{"compound": "Pt₈Ti", "space_group": "I4/mmm", "method": "r²SCAN", "unit cell volume [Å³]": 272.7, "number of formula units Z": 2, "volume per atom [Å³]": 15.15}
{"compound": "C₃GeSi₂", "space_group": "P6₃mc", "method": "PBEsol", "unit-cell volume [Å³]": 130.2, "number of formula units Z": 2, "volume per atom [Å³]": 10.85}
{"compound": "C₂SiW", "space_group": "R3m", "method": "PBEsol", "conventional cell volume (hexagonal axes) [Å³]": 138.4, "number of formula units Z": 3, "volume per atom [Å³]": 11.54}
{"compound": "Hf3NbCN3", "space_group": "I4mm", "method": "PET-OMat-S (machine-learned potential)", "unit-cell volume (Z = 2) [Å³]": 187.7}
{"compound": "AuCsS", "space_group": "Cmcm", "method": "LDA", "cell volume V (Z = 4) [Å³]": 364.2, "volume per atom [Å³]": 30.35}
{"compound": "CaO₄Sr₃", "space_group": "Cmmm", "method": "r²SCAN+D3(BJ)-ATM", "unit-cell volume [Å³]": 258.9, "number of formula units Z": 2}
{"compound": "Cd2HgZnS4", "space_group": "Amm2", "method": "PET-OMAD-S (machine-learned potential)", "unit cell volume [Å³]": 374.4, "number of atoms in the cell": 16, "volume per atom [Å³]": 23.40}
{"compound": "Ir₂Ta", "space_group": "I4₁/amd", "method": "r²SCAN", "unit-cell volume (Z = 8) [Å³]": 365.0}
{"compound": "NaHf4Nb6Sn4C8", "space_group": "P2/m", "method": "r²SCAN", "cell volume V (Z = 1) [Å³]": 369.6, "volume per atom [Å³]": 16.07}
{"compound": "O₆SiV₂", "space_group": "C2/c", "method": "r²SCAN+U", "cell volume (36 atoms) [Å³]": 541.1}
{"compound": "C₁₂H₁₈Cd₂Cl₄N₆Te₂", "space_group": "P1̄", "method": "HSE06+D3", "unit cell volume (Z = 1) [Å³]": 577.6, "volume per atom [Å³]": 13.13}
{"compound": "Cu₂MnO₈Ti₂", "space_group": "Pmn2₁", "method": "r²SCAN+U", "volume of the conventional unit cell [Å³]": 276.1, "number of atoms in the cell": 26, "volume per atom [Å³]": 10.62}